First-principles data

ordered AlSb<sub>0.5</sub>As<sub>0.5</sub> (P-4m2, no. 115)
functional: PET-MAD-S 1.6 (machine-learned potential)
unit cell volume: 104.5 Å³
number of atoms in the cell: 4
volume per atom: 26.14 Å³

wurtzite cadmium sulfide
functional: PBE+D4
unit-cell volume (4 atoms): 100.7 Å³
volume per atom: 25.17 Å³

CsPbI2Br (Pnma)
functional: AM05
unit cell volume (Z = 4): 916.2 Å³

ordered Si<sub>0.5</sub>Ge<sub>0.5</sub>O<sub>2</sub> (Cmmm, no. 65)
functional: revPBE
volume of the unit cell: 109.5 Å³
number of atoms in the cell: 12

Ga<sub>2</sub>Ir<sub>3</sub>Fe (P4/mmm, no. 123)
functional: SevenNet-0 (machine-learned potential)
unit-cell volume: 84.73 Å³
number of formula units Z: 1
volume per atom: 14.12 Å³

NaNbO2 (P-6m2)
functional: SevenNet-0 (machine-learned potential)
cell volume (Z = 4): 200.9 Å³

ordered MgBr<sub>1.5</sub>I<sub>0.5</sub> (P-6m2, no. 187)
functional: PBE
unit-cell volume: 204.3 Å³
number of atoms in the cell: 6

Y3PdAg2 (P-3m1)
functional: HSE12s
unit cell volume (Z = 1): 140.6 Å³
volume per atom: 23.43 Å³

CrBaS<sub>3</sub> (P6<sub>3</sub>/mmc, no. 194)
functional: r2SCAN
unit cell volume: 221.2 Å³
number of formula units Z: 2

BeFe (P4/mmm, no. 123)
functional: r2SCAN
cell volume: 19.16 Å³
number of formula units Z: 1

SnHfS<sub>4</sub> (Pc, no. 7)
functional: PET-OMat-S (machine-learned potential)
cell volume (12 atoms): 248.3 Å³

Zr<sub>2</sub>HfN<sub>3</sub> (P-3m1, no. 164)
functional: PET-OMat-S (machine-learned potential)
unit cell volume: 71.88 Å³
number of formula units Z: 1

RbSrAs (P4/nmm)
functional: rSCAN
unit-cell volume: 239.0 Å³
number of formula units Z: 2

Cu<sub>2</sub>PdCoN (P4/mmm, no. 123)
functional: PET-OMat-S (machine-learned potential)
conventional cell volume: 57.07 Å³
number of atoms in the cell: 5

BiGaCo<sub>2</sub>Nb<sub>2</sub> (I-42d, no. 122)
functional: HSE06
conventional cell volume: 398.4 Å³
number of atoms in the cell: 24
volume per atom: 16.60 Å³

ZrYP (Fmmm, no. 69)
functional: r2SCAN
unit cell volume: 500.5 Å³
number of atoms in the cell: 24